Compound	Symmetry	System	Method	Remark	Result
La6RuZn5	Immm	-	DFT-r2SCAN	-	elastic stiffness C44 25.9 GPa; elastic stiffness C55 13.3 GPa; elastic stiffness C66 24.3 GPa
CaCoTi₂O₆	R3, #146	-	r²SCAN+U	-	G 75 GPa; Young's modulus E 196 GPa
Ca2HfPt4Ge3	P-4m2	-	DFT-r2SCAN	-	DOS at the Fermi level 0.54 per eV per atom
Ba₂ZnGa₃Al₄	P4̄m2, #115	-	DFT-r2SCAN	-	maximum ρλ over the transport axes 78.6 ×10⁻¹⁶ Ω m²
BaAl₂Si₂	I4/mmm, #139	-	DFT-r2SCAN	-	Al–Si nearest-neighbor distance 2.54 angstrom; Ba–Si nearest-neighbor distance 3.48 angstrom
Ir₄AgCu	Amm2, #38	+1.2% uniaxial strain along [010]	DFT-PBEsol	-	density of states N(E) averaged over approximately EF ± 0.2 eV 1.305 states/eV per atom; E_strain 2.076 meV per atom; applied uniaxial stress (σ > 0 for tension) 3.326 GPa
InOCl on PdS2	-	-	r²SCAN+rVV10	-	interfacial binding energy (Eb) 10.3 meV/Å²; interfacial distance 3.23 angstrom; potential step due to the interface dipole -0.0350 eV
La₂Ir₄GeAs₃	P4̄m2, #115	-	DFT-r2SCAN	-	bulk elastic modulus 164 GPa
TaFe₂Pt₉	P4/mmm, #123	-	DFT-r2SCAN	-	enthalpy of formation -0.47 eV per atom
Zr2AgZn2	P4/mbm	-	DFT-r2SCAN	-	enthalpy of formation -0.23 eV per atom
P63/mmc Co(0001) on I-42d SiO2(101)	-	-	r²SCAN+rVV10	this method failed a lab check: work of separation	interface separation energy 1.11 J/m2
C₇H₇BrO₂	P2₁, #4	-	r²SCAN+rVV10 shifted to the HSE06 gap	-	long-wavelength refractive index 1.70; high-frequency relative permittivity 2.88; 589 nm refractive index 1.72; zero-frequency electronic birefringence Δn(0) 0.113; Δn(589 nm) 0.123; Abbe no. 43
pyrophanite (MnTiO3)	R-3	-	DFT (HSE06)	-	energy gap Eg of the HSE06 starting point for one-shot GW 3.58 eV
Pb₄SnS₃Se₂	Imm2, #44	-3% biaxial strain in the (100) plane	DFT-r2SCAN	-	softest optical mode frequency at q = 0 (negative if unstable) -103.3 1/cm
beta-silicon nitride	P6₃/m, #176	Crᵢ	DFT-HSE06	further charges may be stable	ZPL position for electron capture by a center of charge +2 3.90 eV; average phonon energy for electron capture in charge state +2 78 meV; emission maximum assuming radiative electron capture by a center of charge +2 3.06 eV
ScPO4	P63mc	-	r²SCAN shifted to the HSE06 gap	-	threshold energy for direct absorption of 1 per micrometer 6.72 eV; computed E_onset − Eg 0.00 eV; threshold energy for direct absorption of 10 per micrometer 6.85 eV; linear absorption coefficient (direct transitions, 589 nm) 0.00 per μm; ideal solar cell efficiency for a 0.5 μm thick absorber with direct absorption only 0.0 %
Ti₃Au₂In	P4/mmm, #123	-	DFT-r2SCAN	-	enthalpy of formation -0.38 eV per atom
titanium monosulfide	P6̄m2, #187	Sᵢ diffusion, path: the easiest that leads in all three directions	r²SCAN on a learned potential's paths	-	energy barrier for 3D migration 2.09 eV
In5GaS8	I-4	neutral In vacancy (6-fold site), 28-atom cell	DFT-r2SCAN	-	average outward displacement of the defect's nearest neighbors 0.065 angstrom; max. displacement of host atoms 1.300 angstrom
CaCuGe₂O₆	C2/c, #15	-	r²SCAN+U	-	enthalpy of formation -2.03 eV per atom
film of tetragonal ZnP₂ (001) on orthorhombic CsCuO (100)	-	-	r²SCAN+rVV10 with HSE06 band edges	-	band offset VBM(ZnP₂) − VBM(CsCuO) -0.559 eV; band offset CBM(ZnP₂) − CBM(CsCuO) -0.621 eV
ThCd₃	P6₃/mmc, #194	-	DFT-r2SCAN	-	Vzz at the Th nucleus 12.6 ×10²¹ V/m²; (Vxx − Vyy)/Vzz at the Th site 0.00; absolute value of the nuclear quadrupole coupling constant of thorium 944 MHz; frequency of the uppermost Th NQR line 283 MHz; Vzz at the Cd nucleus 7.85 ×10²¹ V/m²; (Vxx − Vyy)/Vzz at the Cd site 0.73
Ag(AsF6)2	P-1	-	r²SCAN+rVV10	-	net spin moment 0.07 Bohr magnetons per atom
NaAu₃ZrSe₂S₂	Cmm2, #35	on the lattice of NaAg3ZrSe2S2	DFT-PBEsol	-	strong-absorption onset (α = 10 μm⁻¹) 1.817 eV; 589 nm reflectivity 31.94 %; 589 nm refractive index 3.376; k (589 nm) 0.831; 193 nm refractive index 2.223; k (193 nm) 1.453